At the r²SCAN+U level, MnIrO3 (R-3) shows a total spin moment per formula unit of 4.0 μB. According to r²SCAN+rVV10, SiBr2Cl2 (C2/c) has a total magnetic moment of 0.00 μB per formula unit. At the r²SCAN+rVV10 level, F1 Tl1 (Fm-3m) shows a total magnetic moment of 0.00 μB/formula unit. At the r2SCAN level, Fe4 Ga1 Zr1 (F-43m) shows a total spin moment of 7.97 μB/formula unit. At the r2SCAN level, cubic NaMgF3 shows a magnetic moment of 0.00 μB per formula unit. At the r2SCAN level, Mg31Ru32AsP32 (Cm) shows a total spin moment of 0.00 μB per formula unit. At the r²SCAN+rVV10 level, K35F37 (P-1) shows a magnetic moment per formula unit of 0.00 μB. According to r2SCAN, Pt1 Sc1 Sn1 (P-62m) has a net moment of 0.00 μB/formula unit. At the LDA level, Ti4SnTe8 (F-43m) (remark: other calculations of this phase find no net moment) shows a magnetic moment of 1.93 μB per formula unit. According to PBE+U, Cr3 O18 Se6 Tl2 (P1) (remark: another spin order may be lower) has a magnetic moment per formula unit of 4.00 μB. At the PBE+U level, CrMn3P4O16 (Pm) shows a magnetic moment of 15.00 μB per formula unit. At the r²SCAN+U level, Fe3 O6 Ti1 (Cm) shows a magnetic moment of 4.0 μB per formula unit. According to HSE06, B2 Ca1 Fe2 (I4/mmm) has a net moment of 0.00 μB per formula unit. According to r2SCAN, Li2CrCl4 (C2/m) has a net magnetic moment of 0.00 μB/formula unit. According to r2SCAN, Sc3WN (Pm-3m) has a magnetic moment of 1.10 μB per formula unit. At the r2SCAN level, Pd3 Si1 (Pnma) shows a net moment per formula unit of 0.00 μB. At the r²SCANh level, YAgO2 (R-3m) shows a magnetic moment of 0.00 μB per formula unit. According to r2SCAN, Co8S9Cl60 (C2) has a total spin moment per formula unit of 0.00 μB. At the r2SCAN level, Ir2 P2 S1 Se1 (P21) shows a magnetic moment of 0.00 μB/formula unit. According to PBE, Ca1 Cr2 Ni1 O6 (C2/c) has a magnetic moment of 2.0 μB per formula unit. According to PBE, Fe1 O6 S1 Sr2 (Fm-3m) (remark: another spin order may be lower) has a magnetic moment of 4.04 μB/formula unit. According to r2SCAN, O5 Ru1 Sr1 (C2/m) has a total spin moment of 0.00 μB/formula unit. According to PBEsol, Ba3 Ga3 N5 (C2/c) has a magnetic moment of 0.00 μB/formula unit. At the r2SCAN level, Cu2MnGeSe4 (Pmn21) (remark: other calculations of this phase find no net moment) shows a magnetic moment per formula unit of 5.00 μB.